crystal, space group, functional, result
Fe1 Ga2 Pd5, #55, r2SCAN meta-GGA, magnetic moment at the Fe site 3.36 Bohr magnetons
Ir1 Ni2 Rh1, #8, r2SCAN meta-GGA, magnetic moment at the Rh site 0.30 Bohr magnetons; magnetic moment at the Ir site 0.22 Bohr magnetons
PuCm2O6, #164, r2SCAN+U, magnetic moment at the Pu site 3.02 Bohr magnetons; local magnetic moment on Cm 6.11 Bohr magnetons
Cl6 Fe1 Ni1, #12, r2SCAN+U+rVV10, magnetic moment at the Ni site -1.65 Bohr magnetons; magnetic moment at the Fe site 4.03 Bohr magnetons
CrSeS, R3m, r2SCAN+rVV10, magnetic moment at the Cr site 2.48 Bohr magnetons; magnetic moment at the Se site -0.24 Bohr magnetons; magnetic moment at the S site -0.18 Bohr magnetons
Al3 Au1 Ti2, #166, r2SCAN meta-GGA, magnetic moment at the Ti site 0.65 Bohr magnetons
Cl6 Gd1 K3, #148, r2SCAN+rVV10, magnetic moment at the Gd site 6.94 Bohr magnetons
Sc2ZrZn6, P6/mmm, r2SCAN meta-GGA, magnetic moment at the Sc site 0.09 Bohr magnetons; magnetic moment at the Zr site 0.34 Bohr magnetons
Li6Rh2O7, P-1, r2SCAN meta-GGA, magnetic moment at the Rh site 0.51 Bohr magnetons
Heusler Co2FeIn, Fm-3m, r2SCAN meta-GGA, magnetic moment at the Co site 1.47 Bohr magnetons; magnetic moment at the Fe site 3.06 Bohr magnetons; magnetic moment at the In site -0.06 Bohr magnetons
H7 K2 Mo1, #15, r2SCAN meta-GGA, magnetic moment at the Mo site 0.46 Bohr magnetons
Ca2 Na1 O6 Pu1, #14, r2SCAN meta-GGA, magnetic moment at the Pu site 1.15 Bohr magnetons
Ca1 Cl6 Np1 Rb1, #163, r2SCAN+rVV10, magnetic moment at the Np site 3.69 Bohr magnetons
Co1 In1, #191, r2SCAN meta-GGA, magnetic moment at the Co site 1.72 Bohr magnetons
Cd1 K4 O12 Pu3, #229, r2SCAN+U, magnetic moment at the Pu site 1.99 Bohr magnetons
Ba3 Mg3 Sr2, #71, r2SCAN meta-GGA, magnetic moment at the Sr site 0.05 Bohr magnetons
Ca2YWO6, P21/c, r2SCAN+U, magnetic moment at the W site 0.44 Bohr magnetons
Cu1 Ni2 Pd2, #65, r2SCAN meta-GGA, magnetic moment at the Ni site 0.86 Bohr magnetons; magnetic moment at the Pd site 0.19 Bohr magnetons
Bi2 O6 Re1, #41, r2SCAN meta-GGA, magnetic moment at the Re site 0.21 Bohr magnetons
Tl4Y3NpSe8, R-3m, r2SCAN+rVV10, magnetic moment at the Np site 3.69 Bohr magnetons
YCo4, I4/mmm, r2SCAN meta-GGA, magnetic moment at the Y site -0.22 Bohr magnetons
Eu2Ti2O7, Fd-3m, r2SCAN meta-GGA, magnetic moment at the Eu site 5.94 Bohr magnetons
Cr3 Cu2 S8 Ti1, #166, r2SCAN meta-GGA, magnetic moment at the Cu site -0.12 Bohr magnetons; magnetic moment at the Cr site 2.70 Bohr magnetons; magnetic moment at the Ti site 0.06 Bohr magnetons
Na2NiRhO4, P2/m, r2SCAN+U, magnetic moment at the Ni site 1.57 Bohr magnetons; magnetic moment at the Rh site -0.40 Bohr magnetons
CrV3O8, Cm, r2SCAN+U, magnetic moment at the Cr site 2.31 Bohr magnetons
YTaFe4, F-43m, r2SCAN meta-GGA, magnetic moment at the Y site -0.36 Bohr magnetons; magnetic moment at the Ta site -1.06 Bohr magnetons; magnetic moment at the Fe site 2.53 Bohr magnetons
B6 Bi1 Fe1 O18 Sr6, #148, r2SCAN+U, magnetic moment at the Fe site 4.05 Bohr magnetons
Fe2 Mn1 Pt1, #139, r2SCAN meta-GGA, magnetic moment at the Mn site -3.71 Bohr magnetons; magnetic moment at the Fe site 2.96 Bohr magnetons; magnetic moment at the Pt site 0.13 Bohr magnetons
MnTaS4, P2/m, r2SCAN+rVV10, magnetic moment at the Mn site 3.53 Bohr magnetons; magnetic moment at the Ta site 0.16 Bohr magnetons
Ga5 Mn2 Ti1, #139, r2SCAN meta-GGA, magnetic moment at the Ti site -0.10 Bohr magnetons; magnetic moment at the Mn site 3.14 Bohr magnetons
Cr3 Rh1 V4, #123, r2SCAN meta-GGA, magnetic moment at the V site -1.06 Bohr magnetons; magnetic moment at the Rh site 0.20 Bohr magnetons
MoFeNi14, P4/mmm, r2SCAN meta-GGA, magnetic moment at the Mo site 0.06 Bohr magnetons; magnetic moment at the Fe site 3.27 Bohr magnetons